{"formula": "monoclinic Li4Sr3Si2N6", "sg": "C2/m", "xc": "r2SCAN shifted to the HSE06 gap", "n at 589 nm along the indicatrix axis 17° from the crystallographic c axis": 2.14, "RI at 589 nm (vibration direction 17° from a)": 2.20, "refractive index n along [010] at λ = 589 nm": 2.24}
{"formula": "Li2(N2H4)(BH4)2", "sg": "P212121", "xc": "r2SCAN+rVV10 shifted to the HSE06 gap", "refractive index along the a axis at 589 nm": 1.59, "refractive index n along [010] at λ = 589 nm": 1.59, "refractive index nc at 589 nm": 1.55}
{"formula": "K2Mg(SeO3)2", "sg": "R-3m", "xc": "r2SCAN shifted to the HSE06 gap", "RI at 589 nm (polarization ⊥ c)": 1.82, "refractive index nc at 589 nm": 1.65}
{"formula": "AlSb2Se2Cl4", "sg": "P-1", "xc": "r2SCAN+rVV10 shifted to the HSE06 gap", "RI at 589 nm (vibration direction 36° from a)": 2.41, "n at 589 nm along the indicatrix axis 36° from the crystallographic c axis": 2.43, "refractive index at 589 nm in a direction 56° from the b axis": 3.46}